Calculated properties

formula; space group; system; functional; remark; result
tetragonal AlIn₄CuS₈; P4̄2m; with the lattice vectors of CuIn₄AlSe₈; DFT-PBEsol; -; lowest q = 0 optical phonon frequency ν_opt (minus sign if imaginary) 50.71 cm^-1
monoclinic IrSrBa₃; Cc; -; r2SCAN+rVV10; -; "plasma frequency ω_p 1.84 eV; RMS Fermi velocity 2.95 ×10⁵ m/s; electrical resistivity times electron MFP 46.0 ×10⁻¹⁶ Ω m²; ħω_p,min 1.27 eV; largest principal plasma frequency 2.16 eV; figure of merit ρλ along the optimal transport axis 34.3 ×10⁻¹⁶ Ω m²"
tetragonal Co₅V₄Sb₅; I4̄; -; DFT-r2SCAN; -; "convex hull distance ΔE_hull 0.0 meV atom⁻¹; cohesion energy 4.17 eV atom⁻¹; density 7.85 g/cm3; E_form (SOC) -0.233 eV atom⁻¹"
rhombohedral PaCe₃K₃S₈; R3̄m; -; r2SCAN+rVV10 shifted to the HSE06 gap; -; "refractive index at 589 nm (E ⊥ c) 2.52; refractive index n_c at 589 nm 2.06"
monoclinic BiYO₃; C2/c; -; r2SCAN shifted to the HSE06 gap; -; "threshold energy for direct absorption of 1 per micrometer 4.42 eV; calculated absorption onset relative to the band gap 0.19 eV; threshold energy for direct absorption of 10 per micrometer 4.75 eV; coefficient of direct absorption for 589 nm light 0.00 per μm; theoretical maximum power conversion efficiency of a 0.5 μm thick solar cell from direct absorption 0.0 %"
monoclinic EuCrO₅H; P2₁/c; -; DFT-r2SCAN; -; "convex hull distance ΔE_hull 0.0 meV atom⁻¹; cohesion energy 4.96 eV atom⁻¹; density 4.74 g/cm3"
trigonal beryllium selenide (BeSe); P3̄m1; -; r2SCAN+D3(BJ); -; volume per atom 18 Å³/atom
Mn7SiO12; I41/acd; -; DFT-HSE06; -; maximum magnitude of the atomic-sphere moment μ(Mn) 4.26 μB
Hf5TaFe4; P4/mmm; -; DFT-r2SCAN; without LO-TO splitting; highest-frequency Γ mode without LO–TO splitting 255 cm^-1
CaNiIrSi2; I-4m2; -; DFT-r2SCAN; -; "Ni quadrupolar coupling magnitude 10.6 MHz; frequency of the uppermost Ni NQR line 5.30 MHz; silicon electric field gradient (V_zz) -1.83 ×10²¹ V/m²"
tetragonal GaMgSc₂C; P4/mmm; -; DFT-r2SCAN; -; "scandium electric field gradient (V_zz) -11.7 ×10²¹ V/m²; η of the EFG at Sc 0.06; Sc quadrupolar coupling magnitude 62.2 MHz; frequency of the uppermost Sc NQR line 13.3 MHz; magnesium electric field gradient (V_zz) -3.91 ×10²¹ V/m²; η of the EFG at Mg 0.00"
HfO₀.₁₂₈S₁.₈₇₂; P3̄m1; random-alloy phase; r2SCAN+rVV10; -; "energy of mixing 8.2 meV atom⁻¹; mixing enthalpy interaction parameter 0.204 eV per shared site; density 6.03 g/cm3; V/V_Vegard − 1 1.6 %"
orthorhombic RbO₂I; Cmcm; -; DFT-HSE06; -; calculated E_g 1.7 eV
monoclinic Mo₄NbZr₃N₈ (101̄); Pm; -; DFT-r2SCAN; -; surface energy per unit area 2.1 J/m^2
monoclinic CaSr₅Se₆; C2/m; -; r2SCAN+rVV10; -; "average Bader charge of Sr 1.50 e; average Bader charge of Ca 1.52 e; average Bader charge of Se -1.50 e"
monoclinic La₄B₂N₅; C2/m; -; DFT-r2SCAN; -; "La 5d PDOS per atom integrated over occupied states 1.4; E_F-referenced center of mass of the occupied La 5d partial DOS -3.17 eV; La 4f PDOS per atom integrated over occupied states 0.2; E_F-referenced center of mass of the occupied La 4f partial DOS -2.40 eV; B 2p PDOS per atom integrated over occupied states 1.6; E_F-referenced center of mass of the occupied B 2p partial DOS -4.45 eV"